Computed values

[r²SCAN] NbMn4Co [F-43m] (remark: doubtful): volume of the unit cell = 311.1 Å³, number of atoms in the cell = 24
[HSE] trigonal Ga3Ir2 [P-3m1]: unit-cell volume = 78.62 Å³, number of formula units Z = 1
[SevenNet-l3i5 (machine-learned potential)] orthorhombic RhCo5Mo2 [Amm2]: cell volume = 195.3 Å³, number of atoms in the cell = 16
[r²SCAN+D3(BJ)] TiS2I2 [C2/m]: unit-cell volume (20 atoms) = 577.1 Å³, volume per atom = 28.86 Å³
[r²SCAN+rVV10] tetragonal Cu2NaSb2 [I4/mmm]: conventional cell volume = 209.6 Å³, number of formula units Z = 2
[r²SCAN] thortveitite-type In2Ge2O7 [C2/m]: conventional cell volume = 286.9 Å³, number of atoms in the cell = 22
[r²SCAN] cubic In4Mn8TiTa3 [Pm-3m] (remark: doubtful): volume of the conventional unit cell (16 atoms) = 264.2 Å³
[MACE-MPA-0 (machine-learned potential)] Cs2Sb2OTe3 [P1]: cell volume = 349.2 Å³, number of formula units Z = 1